Computed values

## CoPd5Si2 (cobalt palladium silicide) (P2_1/m)
r²SCAN results
volume of the unit cell (Z = 2): 226.6 Å³
volume per atom: 14.16 Å³

## ZnGeAsP (R3m)
r²SCAN results
volume of the unit cell (hexagonal axes): 256.7 Å³
number of formula units Z: 3

## MoRu4Al3 intermetallic (P4/mmm)
SevenNet-0 (machine-learned potential) results
volume of the unit cell: 111.4 Å³
number of formula units Z: 1

## NbSn3Se8 (niobium tin selenide) (P2/m)
rVV10 results
volume of the unit cell: 315.9 Å³
number of atoms in the cell: 12

## W2MoS9 (P-3m1)
PBEsol results
volume of the unit cell: 299.0 Å³
number of formula units Z: 1

## La2FeS4 (lanthanum iron sulfide) (P-1)
r²SCAN+rVV10 results
volume of the unit cell: 323.5 Å³
number of formula units Z: 2
volume per atom: 23.11 Å³

## PbSiO3 (Pm-3m)
r²SCANh results
volume of the unit cell: 50.60 Å³
number of atoms in the cell: 5
volume per atom: 10.12 Å³

## rock salt ZrC (Fm-3m)
PBE results
volume of the unit cell: 104.4 Å³
number of formula units Z: 4

## ZnWO4 (zinc tungsten oxide) (P2/c)
PBEsol results
volume of the unit cell: 131.6 Å³
number of formula units Z: 2
volume per atom: 10.97 Å³

## GaAl7N8 (gallium aluminum nitride) (Pmm2)
PBEsol results
volume of the unit cell: 169.5 Å³
number of formula units Z: 1
volume per atom: 10.59 Å³

## CdZn2S3 (cadmium zinc sulfide) (P6_3mc)
PBE results
volume of the unit cell (12 atoms): 266.1 Å³

## V3Ga2N (vanadium gallium nitride) (P4_132)
PBEsol results
volume of the unit cell: 278.2 Å³
number of formula units Z: 4

## PrTeCl (P4/nmm)
PBEsol results
volume of the unit cell (6 atoms): 157.1 Å³

## K2CdO2 (potassium cadmium oxide) (Pbcn)
r²SCAN+rVV10 results
volume of the unit cell (20 atoms): 374.0 Å³

## V3AlC2 (P63/mmc)
MS0 results
volume of the unit cell: 130.8 Å³
number of atoms in the cell: 12

## Sc4Ti9C11 (scandium titanium carbide) (R-3m)
r²SCAN results
volume of the unit cell (hexagonal axes): 849.6 Å³
number of atoms in the cell: 72

## Fe3Se4 (iron selenide) (P6_3/m)
PBEsol results
volume of the unit cell (Z = 2): 240.8 Å³

## ZrTa5B4C4 (R-3m)
r²SCAN results
volume of the unit cell (hexagonal axes): 440.2 Å³
number of formula units Z: 3

## Ga3AlN2Sb2 (Cmm2)
r²SCAN results
volume of the unit cell (16 atoms): 296.8 Å³
volume per atom: 18.55 Å³

## Bi3Sb2S2 (C2/m)
PBEsol results
volume of the unit cell (Z = 2): 413.1 Å³

## HfPdTe2S2 (P2/m)
PBEsol results
volume of the unit cell (Z = 1): 134.0 Å³
volume per atom: 22.33 Å³

## Au2ReBr2Cl4 (P2_12_12)
r²SCAN+rVV10 results
volume of the unit cell (18 atoms): 451.4 Å³
volume per atom: 25.08 Å³

## RuPd2Ni3GeSi2 (Amm2)
PET-OMat-S (machine-learned potential) results
volume of the unit cell: 232.0 Å³
number of atoms in the cell: 18
volume per atom: 12.89 Å³

## Ni2CuAl5 intermetallic (Imm2)
LDA results
volume of the unit cell: 203.0 Å³
number of formula units Z: 2